DFT results

Compound, Space group, Case, Method, Result
GaFe2Sr3O9, #164, -, r2SCAN+U, energy above hull 40 meV/atom; states at Fermi level 0.25 per eV per atom; unenhanced Sommerfeld coefficient 8.8 mJ/(mol K²); density 5.72 g/cm³
CuIr2Ti, #123, -, DFT-r2SCAN, energy above hull 76 meV/atom; cohesive energy 6.27 eV/atom; states at Fermi level 0.76 per eV per atom; unenhanced Sommerfeld coefficient 7.20 mJ/(mol K²); density 15.03 g/cm³; formation energy with spin-orbit coupling -0.562 eV/atom
Pd2TiSc, #225, -, DFT-r2SCAN, energy above hull 92 meV/atom; cohesive energy 4.88 eV/atom; states at Fermi level 0.95 per eV per atom; unenhanced Sommerfeld coefficient 8.96 mJ/(mol K²); density 7.56 g/cm³
CrFe2Al, P4/mmm, "(110) surface, 3.9 Å film", PBEsol+DMFT, electronic heat capacity coefficient γ 38.276 mJ/(mol K²)
barium tetratitanate (BaTi4O9), #59, -, DFT-r2SCAN, isochoric heat capacity (50 K) 41 J/(mol K); isochoric heat capacity (100 K) 106 J/(mol K); isochoric heat capacity (200 K) 209 J/(mol K); isochoric heat capacity (298 K) 263 J/(mol K); isochoric heat capacity (600 K) 322 J/(mol K); isochoric heat capacity (1000 K) 339 J/(mol K)
MgTiSb2O8, Cmmm, -, "r2SCAN, harmonic", ratio of the lowest phonon gap's upper edge to its lower (1 if there is no gap) by r2SCAN 1; zero-point energy by r2SCAN 76.0 meV per atom; vibrational entropy at 298 K by r2SCAN 186 J/(mol K)
Sc11Al2Ge8, I4/mmm, -, DFT-r2SCAN, energy above hull 0.0 meV/atom; cohesive energy 4.81 eV/atom; states at Fermi level 0.59 per eV per atom; unenhanced Sommerfeld coefficient 29.0 mJ/(mol K²); density 4.62 g/cm³
VYN2, #166, -, PBEsol+DMFT, electronic heat capacity coefficient γ 9.496 mJ/(mol K²)
BiBa2, #139, -, r2SCAN+rVV10, energy above hull 20 meV/atom; cohesive energy 3.34 eV/atom; states at Fermi level 0.41 per eV per atom; unenhanced Sommerfeld coefficient 2.91 mJ/(mol K²); density 6.04 g/cm³; formation energy with spin-orbit coupling -0.990 eV/atom
SnTi2, #139, -, PBEsol+DMFT, electronic heat capacity coefficient γ 9.897 mJ/(mol K²)
SnCdAg2Te4, #121, -, "a learned potential, harmonic, on a structure that the potential relaxed and DFT didn't", ratio of the lowest phonon gap's upper edge to its lower (1 if there is no gap) by a learned potential 1.17; zero-point energy by a learned potential 19.4 meV per atom; vibrational entropy at 298 K by a learned potential 380.8 J/(mol K)
AlCuTi2, #123, -, PBEsol+DMFT, electronic heat capacity coefficient γ 16.484 mJ/(mol K²)
NbInNiS3, #63, -, DFT-r2SCAN, energy above hull 105 meV/atom; cohesive energy 4.54 eV/atom; states at Fermi level 0.18 per eV per atom; unenhanced Sommerfeld coefficient 2.64 mJ/(mol K²); density 5.39 g/cm³
GaGeSe, #166, -, r2SCAN+rVV10, isochoric heat capacity (50 K) 23.1 J/(mol K); isochoric heat capacity (100 K) 46.2 J/(mol K); isochoric heat capacity (200 K) 64.5 J/(mol K); isochoric heat capacity (298 K) 69.9 J/(mol K); isochoric heat capacity (600 K) 73.5 J/(mol K); isochoric heat capacity (1000 K) 74.4 J/(mol K)
Gd3InO6, Cmc21, -, DFT-r2SCAN, isochoric heat capacity (50 K) 42 J/(mol K); isochoric heat capacity (100 K) 97 J/(mol K); isochoric heat capacity (200 K) 171 J/(mol K); isochoric heat capacity (298 K) 205 J/(mol K); isochoric heat capacity (600 K) 237 J/(mol K); isochoric heat capacity (1000 K) 245 J/(mol K)
Sn4RhLa2, #38, -, DFT-r2SCAN, energy above hull 29 meV/atom; cohesive energy 4.55 eV/atom; states at Fermi level 0.53 per eV per atom; unenhanced Sommerfeld coefficient 8.68 mJ/(mol K²); density 7.49 g/cm³; formation energy with spin-orbit coupling -0.788 eV/atom
NiPrO2, #123, -, PBEsol+DMFT, electronic heat capacity coefficient γ 23.068 mJ/(mol K²)
TmLaO2Te, #107, -, "r2SCAN, harmonic", ratio of the lowest phonon gap's upper edge to its lower (1 if there is no gap) by r2SCAN 1.5; zero-point energy by r2SCAN 43.0 meV per atom; vibrational entropy at 298 K by r2SCAN 154.0 J/(mol K)
ordered CdSe0.5Te0.5, #156, -, DFT-r2SCAN, entropy at 298.15 K 91.34 J/(mol K)
In2Na2As3, #12, -, r2SCAN+rVV10, energy above hull 61 meV/atom; cohesive energy 2.81 eV/atom; states at Fermi level 0.13 per eV per atom; unenhanced Sommerfeld coefficient 2.10 mJ/(mol K²); density 4.83 g/cm³
MoCo3Ge4, R3, -, PBEsol+DMFT, electronic heat capacity coefficient γ 23.248 mJ/(mol K²)
Ba6Sr3Pd, R-3m, -, DFT-r2SCAN, energy above hull 0.0 meV/atom; cohesive energy 2.34 eV/atom; states at Fermi level 0.93 per eV per atom; unenhanced Sommerfeld coefficient 21.9 mJ/(mol K²); density 3.40 g/cm³
Cu2GaAlS4, I-42m, -, DFT-r2SCAN, isochoric heat capacity (50 K) 44.0 J/(mol K); isochoric heat capacity (100 K) 95.2 J/(mol K); isochoric heat capacity (200 K) 153.6 J/(mol K); isochoric heat capacity (298 K) 176.0 J/(mol K); isochoric heat capacity (600 K) 192.8 J/(mol K); isochoric heat capacity (1000 K) 196.8 J/(mol K)
TiCo4Ge3, I4/mmm, +2.4% biaxial strain in the (001) plane, PBEsol+DMFT, electronic heat capacity coefficient γ 40.696 mJ/(mol K²)